Simulation summary

With r²SCAN+rVV10, we obtain for Rb5Br4Cl [I4/mmm] a number of electrons in occupied 4p states per Rb atom of 6.0, a band center ε_4p − E_VBM of occupied Rb states of -8.68 eV, a number of electrons in occupied 4p states per Br atom of 5.8, a band center ε_4p − E_VBM of occupied Br states of -0.39 eV, a number of electrons in occupied 3p states per Cl atom of 5.8 and a band center ε_3p − E_VBM of occupied Cl states of -0.70 eV.

Calculations on Mn2KCsBr6 [C2/c] with r²SCAN+U+rVV10 yield a number of electrons in occupied 4p states per Br atom of 5.7 and a band center ε_4p − E_VBM of occupied Br states of -1.26 eV.